Calculated properties

HSE06+D3 gives akimotoite (MgSiO3) a magnetic moment of 0.00 μB/formula unit.